When a-Zr0.94Al0.06O1.97 is calculated with r2SCAN+rVV10 (remark: a learned potential made the glass; this method failed its lab check; its conductivities tend to be low), the Allen-Feldman thermal conductivity (100 K) is 0.497 W/(m K), the Allen-Feldman thermal conductivity (150 K) is 0.718 W/(m K), the Allen-Feldman thermal conductivity (200 K) is 0.875 W/(m K), the Allen-Feldman thermal conductivity (250 K) is 0.985 W/(m K), the Allen-Feldman thermal conductivity (400 K) is 1.16 W/(m K) and the Allen-Feldman thermal conductivity (500 K) is 1.21 W/(m K). As measured, SiO2 (phase not stated) has a band gap of 9.0 eV (300 K). When SiO2 in Pm-3m is calculated with DFT-HSE06, the calculated band gap is 7.37 eV.